1. ZnB3As3Se (space group R3m): DFT-r2SCAN electronic permittivity by r2SCAN 11.19
2. Hg2PuF8 (space group C2): DFT-r2SCAN net moment 0.36 μB per atom
3. Tb2InGe2 (space group P4/mbm, tetragonal): DFT-r2SCAN energy of formation -0.83 eV per atom
4. La2GeNbN5 (space group Cmc21, orthorhombic): DFT-r2SCAN electrons per atom (filled shells, Ge 4p) 1.2, band centre from the valence band top (filled shells, Ge 4p) -3.90 eV, electrons per atom (filled shells, Nb 4d) 2.9, band centre from the valence band top (filled shells, Nb 4d) -3.16 eV, electrons per atom (filled shells, N 2p) 4.0, band centre from the valence band top (filled shells, N 2p) -2.18 eV